First-principles data

K2YF5 (Pnma); DFT (r2SCAN); static dielectric constant κ: 6.4
tetragonal Rh₅NiCr₂ (I4/mmm); DFT (r2SCAN); 400–700 nm absorption cross section per volume of a sphere in water in the small-particle limit: 8.6 μm²/μm³; 700–1350 nm absorption cross section per volume of a sphere in water in the small-particle limit: 3.1 μm²/μm³
orthorhombic NaAuO₂ (sodium aurate) (Cmcm), at 300 K; DFT (r2SCAN); κL: 5.9 W/m·K; phonon thermal conductivity of the isotopically pure crystal: 5.9 W/m·K; phonon thermal conductivity for a grain size of 100 nm: 5.0 W/m·K; lattice thermal diffusivity (D_lat): 2.6 mm²/s; volumetric heat capacity at constant volume: 2.30 MJ/(m³ K); specific-heat-weighted anharmonic phonon linewidth in percent of frequency: 4.9
xenotime thulium orthophosphate; DFT (r2SCAN); mean Bader atomic volume of thulium: 11.5 Å3; mean Bader atomic volume of phosphorus: 2.7 Å3; mean Bader atomic volume of oxygen: 13.7 Å3
triclinic C₂₂H₂₄CuN₄O₄(111) surface (P-1), a half layer of H termination above a half layer of H and H; r2SCAN+rVV10; occupied surface-state energy referenced to the valence band top: 0.15 eV; onset of empty surface states below the bulk CB edge: 0.24 eV; directionally averaged tensile surface stress: 0.1 N/m
CuGa4 (Cmmm); DFT (r2SCAN); product of resistivity and electron mean free path along the least favourable axis: 9.24 ×10⁻¹⁶ Ω m²
tetragonal RuMoV (P4/nmm); DFT (r2SCAN); bulk elastic modulus: 255 GPa
tetragonal RhCaSr₅Ba₂ (I4mm); DFT (r2SCAN); crystal density: 3.13 g/cm3